First-principles data

Bi4O5Se [C2/m] | r2SCAN+rVV10 | magnetic moment per formula unit 0.00 μB
CsAl2Hf2F15 [C2] | r2SCAN | net magnetic moment 0.00 μB per formula unit
VRb2F2Br4 [I4/mmm] | r2SCAN (remark: other calculations of this phase find no net moment) | total spin moment per formula unit 1.00 μB
FeNi3 [P4/mmm] | HSE06 | net moment m per formula unit 5.10 μ_B
Gd2O2Te [I4/mmm] | PBEsol (remark: other calculations of this phase find no net moment) | total magnetic moment per formula unit 14.0 μB
HgSe [Cmcm] | r2SCAN+D4 | net magnetic moment 0.00 μB per formula unit
CdAg2GeTe2S2 [C2] | r2SCAN | magnetic moment per formula unit 0.00 μB
OsBa2P2 [I4/mmm] | r2SCAN+SOC | total magnetic moment 0.39 μB per formula unit
TlCr2B2 [Pnnm] | PBE | total magnetic moment 0.00 μB per formula unit
Mg3Mn2Al3 [P4/mmm] | r2SCAN | net moment m per formula unit 0.00 μ_B
Cd4ZnS5 [I-4] | r2SCAN | magnetic moment 0.00 μB per formula unit
HfZnN [Ibam] | r2SCAN | net magnetic moment 0.00 μB/formula unit